Calculations on Ba₂O₁₁P₂TeZn₂ in P2₁/c with r2SCAN meta-GGA yield an E(VB) − E(VB−1) of 0.00 eV.
Calculations on O₅PdS₂ in C2/c ((010) in-plane biaxial strain of -1.2%) with LMBJ yield a calculated direct gap Eg,dir of 1.628 eV.
With r2SCAN with HSE06 band edges, we obtain for a selenium monovacancy in CdCu₂SSe₃Sn in Cm (4b site (0.14, 0.25, 0.77), under growth conditions most favorable to the defect) (remark: further charges may be stable) a formation energy at the VBM for charge state 0 of 1.08 eV.
With r2SCAN meta-GGA, we obtain for Al₂Fe₃Si in P6₃/mmc a bulk resistivity times mean free path along the axis where the product is largest of 37.9 ×10⁻¹⁶ Ω m².
Calculations on a MgSiAs₂ (110)/AgGaSe₂ (110) heterostructure, coincidence cell 2 with r2SCAN+rVV10 (remark: this method missed its lab check) yield a valence band step from the substrate to the film of 0.07 eV and a conduction band step from the substrate to the film of 0.70 eV.
With r2SCAN meta-GGA, we obtain for CrFeTiV in P4mm a Vzz(Ti) of 0.47 ×10²¹ V/m², an EFG asymmetry (Ti) of 0.00, an absolute value of eQV_zz/h at the titanium nucleus of 2.83 MHz, a highest-frequency Ti NQR line of 0.607 MHz, a Vzz(V) of 0.02 ×10²¹ V/m² and a Vzz(Cr) of 2.38 ×10²¹ V/m².
Calculations on Sc2CoP in P21/m with r2SCAN meta-GGA yield a shortest Co–P bond length of 2.34 Å and a shortest Sc–Co bond length of 2.60 Å.
Calculations on Nb2Ni in I4/mcm with DFT (PBEsol) yield a mean density of states in a window of roughly ±0.2 eV centred on EF of 1.179 states/eV per atom, a Hill shear modulus of 65.41 GPa, a Young's modulus (Voigt–Reuss–Hill average) of 177.6 GPa, an elastic tensor component C11 of 297.4 GPa, an elastic tensor component C12 of 180.9 GPa and an elastic tensor component C13 of 145.9 GPa.
Calculations on LaGaF6 in Fm-3m with r2SCAN meta-GGA yield a C11 of 209 GPa, a C12 of 22.7 GPa and a C44 of 11.1 GPa.
With r2SCAN meta-GGA, we obtain for FeIr₆Ni in P4/mmm a logarithmic volume derivative of the magnetic moment of 1.70 and a bulk modulus of 310 GPa.
Calculations on carbon on the oxygen site in MgP₂O₆ (magnesium metaphosphate) in C2/c (Wyckoff site 8f, x = 0.08, y = 0.11, z = 0.15) with DD-RSH-CAM yield a (-2/-1) CTL above the VBM of 7.85 eV and a (-2/-1) CTL below the CBM of 2.84 eV.
With r2SCAN+rVV10, we obtain for BiHfTe in R-3m a N(EF) including spin-orbit coupling of 0.46 per eV per atom.